Calculated properties

LAK run on Co2FeB2 (P4/mbm) (remark: doubtful: it relaxed to a cell whose proportions differ from the given one's by over 8%) finished: unit cell volume = 89.26 Å³, number of formula units Z = 2
PET-OMAD-S+D3(BJ) (machine-learned potential) run on monoclinic Ca4Se2BrCl3 (Cm, No. 8) finished: unit cell volume = 510.2 Å³, number of formula units Z = 2, volume per atom = 25.51 Å³
r²SCAN run on tetragonal Ti4NiSb2 (I4/mcm, No. 140) finished: unit cell volume (28 atoms) = 518.3 Å³
PBE+D3(BJ) run on MgO (Fm-3m) finished: unit cell volume = 74.16 Å³, number of formula units Z = 4
r²SCAN+D3(BJ) run on monoclinic WSTe (Pm, No. 6) finished: unit cell volume (Z = 2) = 134.2 Å³
GGA-PBEsol run on orthorhombic HgZn4STe4 (Imm2, No. 44) finished: unit cell volume (20 atoms) = 544.0 Å³
optB88-vdW run on rhombohedral Ba2PtCu (R3m, No. 160) finished: unit cell volume (hexagonal axes, Z = 3) = 440.8 Å³
r²SCAN run on trigonal MgLaAuP2 (P3m1, No. 156) finished: unit cell volume (Z = 1) = 108.5 Å³
r²SCAN+U run on Ni18MnO20 (I4/mmm) finished: unit cell volume (Z = 4) = 1457 Å³
r²SCAN run on orthorhombic Mg2ZnS2Se (Cmc21, No. 36) finished: unit cell volume (Z = 4) = 546.0 Å³
GGA-PBEsol run on trigonal KTlS (P3m1, No. 156) finished: unit cell volume (Z = 1) = 92.84 Å³
rev-vdW-DF2 run on tetragonal Nb3IrPt2 (P4/mmm, No. 123) finished: unit cell volume (6 atoms) = 97.18 Å³, volume per atom = 16.20 Å³